Calculations on ThCBr (P21/c) with r2SCAN+rVV10 yield a formation energy of -1.26 eV per atom.
Calculations on the Zr-Nb-Al compound ZrNbAl (P63/mmc, hexagonal) with r2SCAN yield a formation energy of -0.30 eV per atom.
Calculations on NaMgCd3P3 (Cm) with r2SCAN yield a formation energy of -0.37 eV per atom.
With r2SCAN, we obtain for CeOF2 (P63/mmc, hexagonal) a formation energy of -3.88 eV per atom.
Calculations on SbSCl9 (R-3m, rhombohedral) with r2SCAN+D4 yield a formation energy of -0.67 eV per atom.
With r2SCAN, we obtain for UCoC2 (uranium cobalt carbide) (Amm2, orthorhombic) a formation energy of -0.17 eV per atom.
With r2SCAN, we obtain for K2TeOF4 (C2/c) a formation energy of -2.46 eV per atom.
With r2SCAN, we obtain for Li4Ge5O12 (C2/c) a formation energy of -1.99 eV per atom.
With PBE, we obtain for FeSbS (P21/c) a formation energy of -0.37 eV per atom.
Calculations on CrAs2O7 (P21) with r2SCAN+U yield a formation energy of -1.52 eV per atom.
With PBE, we obtain for Cr2CuB2O10 (C2, monoclinic) a formation energy of -1.75 eV per atom.
With vdW-DF-cx, we obtain for TaSe2 (tantalum selenide) (P63/mmc, hexagonal) a formation energy of -0.82 eV per atom.
With r2SCAN+U, we obtain for CrV2O5 (chromium vanadium oxide) (Cc, monoclinic) a formation energy of -2.47 eV per atom.
Calculations on B2O3 (I-42d, tetragonal) with PBE yield a formation energy of -2.36 eV per atom. Experiment gives B2O3 (phase not stated) a formation enthalpy of -1273 kJ/mol (298 K).
With r2SCAN, we obtain for the Y-Sn compound Y4Sn3 (I-43d, cubic) a formation energy of -0.89 eV per atom.
Calculations on MnLi2TeSe (I212121, orthorhombic) with r2SCAN yield a formation energy of -1.05 eV per atom.
Calculations on Cs2TlBiBr6 (cesium thallium bismuth bromide) (R-3, rhombohedral) with r2SCAN+rVV10 yield a formation energy of -1.38 eV per atom.
With MACE-MPA-0 (machine-learned potential), we obtain for TaWGe2Si2 (P4/mmm, tetragonal) a formation energy of -0.17 eV per atom.
With PET-OMAD-S+D3(BJ) (machine-learned potential), we obtain for ordered CdCl1.5Br0.5 (P-6m2, hexagonal) a formation energy of -0.92 eV per atom.
Calculations on Hf2OsAl3 (P63/mmc) (no spin) with r2SCAN yield a formation energy of -0.64 eV per atom.
With r2SCAN+rVV10, we obtain for Sr2ThP2 (strontium thorium phosphide) (P-3m1, trigonal) a formation energy of -1.30 eV per atom.
With r2SCAN+rVV10, we obtain for 3R-Nb2CS2 a formation energy of -1.05 eV per atom.
With r2SCANh, we obtain for K3Sb2(NO3)2F7 (C2/m) a formation energy of -1.86 eV per atom.
Calculations on LaPd2P2 (lanthanum palladium phosphide) (I4/mmm, tetragonal) with r2SCAN yield a formation energy of -1.09 eV per atom.
With r2SCAN, we obtain for Pd3PbBiS2 (palladium lead bismuth sulfide) (R-3m, rhombohedral) a formation energy of -0.42 eV per atom.
Calculations on ScAlBr6 (scandium aluminum bromide) (R3, rhombohedral) with r2SCAN+rVV10 yield a formation energy of -1.59 eV per atom.
With PBE, we obtain for InGaAl2N4 (indium gallium aluminum nitride) (I-4, tetragonal) (remark: doubtful: it includes the strain energy of another functional's geometry) a formation energy of -0.70 eV per atom.
With HSE06, we obtain for HfO2 (hafnium oxide) (P42/nmc, tetragonal) a formation energy of -3.59 eV per atom. When HfO2 (phase not stated) is measured, the formation enthalpy is -1140 kJ/mol, or -3.93 eV/atom (293 K).
Calculations on LiTaF6 (Fm-3m) with PBE yield a formation energy of -3.26 eV per atom.
With PBE, we obtain for HoRhGa2 (Cmcm) a formation energy of -0.78 eV per atom.
Calculations on Ga3P2Sb (Imm2, orthorhombic) with PBEsol yield a formation energy of -0.27 eV per atom.
With LDA, we obtain for the Mo-Ni-Al compound MoNiAl2 (Fm-3m, cubic) a formation energy of -0.22 eV per atom.